DFT results

Q: What does r²SCAN+rVV10 give for Ba3FeUS6 (No. 167)?
A: The E_hull is 0.0 meV atom⁻¹, the E_coh per atom is 5.28 eV atom⁻¹, the density ρ is 5.32 g/cm³ and the formation energy per atom including spin-orbit coupling is -1.998 eV atom⁻¹.

Q: What does r²SCAN+rVV10 give for TmAgTe2 (No. 164) (remark: 4f levels left out)?
A: The E_hull is 5 meV atom⁻¹, the density ρ is 7.99 g/cm³ and the formation energy per atom including spin-orbit coupling is -1.033 eV atom⁻¹.
Experiment gives TmAgTe2 (trigonal, CuScS2 type, P3m1) a density of 7.93 g/cm³ (X-ray).

Task: estimate the r²SCAN+rVV10 result for K4Sm3BiS8 (No. 166) (remark: 4f levels left out).
Answer: E_hull 0.0 meV atom⁻¹, density ρ 4.18 g/cm³ and formation energy per atom including spin-orbit coupling -1.849 eV atom⁻¹

Q: What does r2SCAN meta-GGA give for GdCuOSe (No. 129)?
A: The E_hull is 0.0 meV atom⁻¹, the E_coh per atom is 5.47 eV atom⁻¹ and the density ρ is 7.85 g/cm³.

Task: estimate the r²SCAN+rVV10 result for Rb2Tb2PuS6 (No. 12) (remark: 4f levels left out).
Answer: E_hull 24 meV atom⁻¹, density ρ 4.75 g/cm³ and total magnetic moment without the 4f contribution 0.00 μB per formula unit

Task: estimate the r²SCAN+rVV10 result for C24H31BN9Tl (R3m).
Answer: E_hull 193 meV atom⁻¹, E_coh per atom 4.75 eV atom⁻¹, density ρ 1.72 g/cm³ and formation energy per atom including spin-orbit coupling -0.058 eV atom⁻¹

Q: What does r2SCAN meta-GGA give for BaSr2 (No. 62)?
A: The E_hull is 0.0 meV atom⁻¹, the E_coh per atom is 1.90 eV atom⁻¹ and the density ρ is 2.87 g/cm³.

Q: What does r²SCAN+rVV10 give for K2CuGeBr5 (No. 36)?
A: The E_hull is 22 meV atom⁻¹, the E_coh per atom is 3.09 eV atom⁻¹ and the density ρ is 3.97 g/cm³.

Q: What does r²SCAN+rVV10 give for C20H28N8Na2NiO6 (No. 2)?
A: The E_hull is 192 meV atom⁻¹, the E_coh per atom is 4.65 eV atom⁻¹ and the density ρ is 1.53 g/cm³.

Task: estimate the r2SCAN meta-GGA result for SiO2 (silica) (No. 217).
Answer: E_hull 16 meV atom⁻¹, E_coh per atom 6.46 eV atom⁻¹ and density ρ 1.77 g/cm³
When SiO2 (quartz, P3121) is measured, the cohesive energy is 446 kcal/mol (298 K). When SiO2 (α) is measured, the density is 2.6 g/cm³.

Q: What does r²SCAN+U give for Na2AgPuI6 (No. 146)?
A: The E_hull is 29 meV atom⁻¹ and the density ρ is 5.01 g/cm³.

Q: What does r²SCAN+rVV10 give for Rb6AsP (P-6m2)?
A: The E_hull is 2 meV atom⁻¹, the E_coh per atom is 1.81 eV atom⁻¹ and the density ρ is 3.17 g/cm³.